crystal	symmetry	theory	remark	net moment per formula unit [μB]
RuCoNi	P3m1	PBE	another spin order may be lower	2.04
triclinic InAlOs₂O₈	No. 2	SCAN	another spin order may be lower	2.04
monoclinic Pu₅Cr₂S₁₂	No. 12	r2SCAN	-	28.00
MnSeO4	Pnma	r2SCAN+U	-	0.00
monoclinic LaAsO₃	No. 11	PBE	-	0.00
Li3PdIn2O6	C2/m	r2SCAN	-	0.00
triclinic Ce(H₂PO₂)₃·H₂O	No. 2	r2SCAN+rVV10	-	1.00
trigonal Rh₁₁Ac₂La₂Ba₂	No. 164	PBE	-	0.00
monoclinic PbPt₄As₄P₂	No. 9	r2SCAN	-	0.00
tetragonal AlTi₈C₄	No. 87	r2SCAN	-	0.00
monoclinic PtSi₂As₄	No. 12	r2SCAN+rVV10	-	0.00
orthorhombic Ni₇Pt₂Fe₃	No. 47	PBEsol	another spin order may be lower	14.63
trigonal CrTe	No. 164	r2SCAN+rVV10	-	4.0
alpha-MoMnO₄	-	AM05	in its own antiferromagnetic order	0.00
hexagonal Co₁₂Zr₂P₇	No. 174	r2SCAN	-	7.36
MnRh	Pm-3m	PBEsol	other calculations of this phase find no net moment	4.02
rhombohedral V₂O₃	-	r2SCAN+rVV10	the magnetic order is undecided	0.00
orthorhombic RuMnY	No. 74	r2SCAN	-	0.00
hexagonal YPbCl₅	No. 194	r2SCAN+rVV10	-	0.00
marcasite-type FeSe₂	-	rVV10	-	0.00
monoclinic CoPS₃	No. 12	HSE06+D3	D3 may have made this false; in its own antiferromagnetic order	0.00
rhombohedral Sc₄Se₃S	No. 166	r2SCAN	-	0.00
cubic Sn₆GeO₈	No. 216	r2SCAN+rVV10	-	0.00
triclinic Al₇In₂₄ScN₃₂	No. 1	r2SCANh	-	0.00
rhombohedral PtFeF₆	No. 148	LDA	-	4.0
hexagonal Ga₂Cu₄O₇	No. 194	PBEsol	another spin order may be lower	2.56
cubic PbIr₂Sc	No. 225	r2SCAN+SOC	another spin order may be lower	0.94
TbOsGa3	Pm-3m	PBE	4f moments left out	0.00
PbFCl-type CaHCl	P4/nmm	r2SCAN+rVV10	-	0.00
monoclinic Nb₃CuO₈	No. 14	HSE06	-	0.00
Ag2Mg5Cd3I18	P321	r2SCAN+rVV10	-	0.00
triclinic Os₂TiZnSr₄O₁₂	No. 2	r2SCAN+U	-	0.00